DFT results

Q: What does DFT (r2SCAN) give for intermetallic TiPdPt$_6$ [P4/mmm]?
A: The states at Fermi level with spin-orbit coupling is 0.93 per eV per atom.

Task: estimate the DFT (r2SCAN) result for Sr$_2$Pd$_3$CuGe$_4$ (strontium palladium copper germanide) [P$\bar{4}$m2].
Answer: volume 20 Å³ per atom

Q: What does RPA+ on HSE06's orbitals give for gold diffusing interstitially in β-trisilicon tetranitride (singly positive) (remark: this method missed its lab check)?
A: The migration barrier (along [0 0 1]) is 0.20 eV.

Task: estimate the r2SCAN+rVV10 result for C$_8$H$_9$BrF$_3$NO [P1].
Answer: hole mass (along b) 4.7 m_e

Task: estimate the r2SCAN+rVV10 result for Ia-3d Y3Al5O12(110) on P-4m2 AlInAs2(112) [zincblende (110)].
Answer: shortest distance across 1.77 Å

Task: estimate the DFT (r2SCAN) result for intermetallic Ti$_6$MnCo$_5$ [Immm].
Answer: log moment slope with log volume 3.24 and hydrostatic bulk modulus 161 GPa

Q: What does r2SCAN+rVV10 give for Ba$_2$Ag$_3$AuSb$_4$ (barium silver gold antimonide) [P$\bar{4}$m2]?
A: The plasma frequency is 4.23 eV, the rms Fermi velocity is 7.42 ×10⁵ m/s, the resistivity times mean free path is 22.2 ×10⁻¹⁶ Ω m², the lowest plasma frequency is 2.07 eV, the highest plasma frequency is 4.97 eV and the resistivity times mean free path along best axis is 16.6 ×10⁻¹⁶ Ω m².

Task: estimate the r2SCAN shifted to the HSE06 gap result for HgBeS2 [I-42d].
Answer: refractive index at long wavelengths 2.53, electronic permittivity 6.41, refractive index at 589 nm 2.72, birefringence at long wavelengths 0.155, birefringence at 589 nm 0.183 and onset of direct absorption at 1 per μm 2.62 eV